Simulation summary

crystal; space group; method; result
BaRhAl11; C2/m, #12; r²SCAN; "zz component of the Ba electric-field-gradient tensor in its principal axis system -2.33 ×10²¹ V/m²; asymmetry parameter of the electric field gradient at Ba 0.28; Ba quadrupolar coupling magnitude 13.3 MHz; highest NQR transition frequency for Ba 6.73 MHz; zz component of the Rh electric-field-gradient tensor in its principal axis system -1.43 ×10²¹ V/m²; asymmetry parameter of the electric field gradient at Rh 0.36"
C4H4BrCsN2O3; P2_1/c, #14; r2SCAN+rVV10; "zz component of the Cs electric-field-gradient tensor in its principal axis system 5.74 ×10²¹ V/m²; asymmetry parameter of the electric field gradient at Cs 0.44; Cs quadrupolar coupling magnitude 0.476 MHz; highest NQR transition frequency for Cs 0.100 MHz; zz component of the Br electric-field-gradient tensor in its principal axis system 4.69 ×10²¹ V/m²; asymmetry parameter of the electric field gradient at Br 0.83"
ScTiAg; P4/nmm, #129; r²SCAN; "zz component of the Sc electric-field-gradient tensor in its principal axis system 0.73 ×10²¹ V/m²; asymmetry parameter of the electric field gradient at Sc 0.18; Sc quadrupolar coupling magnitude 3.86 MHz; highest NQR transition frequency for Sc 0.824 MHz; zz component of the Ti electric-field-gradient tensor in its principal axis system 3.65 ×10²¹ V/m²; asymmetry parameter of the electric field gradient at Ti 0.02"
CaZnCo2F8; Cmmm, #65; r2SCAN+U; "zz component of the Ca electric-field-gradient tensor in its principal axis system 2.94 ×10²¹ V/m²; asymmetry parameter of the electric field gradient at Ca 0.16; Ca quadrupolar coupling magnitude 2.90 MHz; highest NQR transition frequency for Ca 0.621 MHz; zz component of the Zn electric-field-gradient tensor in its principal axis system 0.93 ×10²¹ V/m²; asymmetry parameter of the electric field gradient at Zn 0.65"